DFT results

Calculations on K₂CoH₇ (P6₃mc) with PBEsol yield a unit-cell volume of 232.6 Å³, a number of formula units Z of 2 and a volume per atom of 11.63 Å³.
With PBE+D3(BJ), we obtain for In₃Sb₃Se₄Te₅ (Cm) a unit cell volume (30 atoms) of 858.0 Å³.
With r2SCAN+D3(BJ), we obtain for Bi₂SSe₂ (C2/m) a volume of the unit cell of 280.0 Å³, a number of atoms in the cell of 10 and a volume per atom of 28.00 Å³.
Calculations on BeCd₄Se₃Te₂ (Imm2) with PBEsol yield a conventional cell volume (Z = 2) of 557.7 Å³.
Calculations on Ta₅W₃ (P4/mmm) with EAM (force field) yield a cell volume of 136.6 Å³ and a number of atoms in the cell of 8.
Calculations on Ta4NbIn (C2/m) with r2SCAN yield a unit cell volume (Z = 2) of 223.2 Å³.
With r2SCAN, we obtain for HgGa₂S₄ (I4̄2m) a cell volume V (14 atoms) of 317.2 Å³.
With PBEsol, we obtain for Ti₂Sb (P6₃/mmc) a cell volume V (Z = 2) of 105.7 Å³.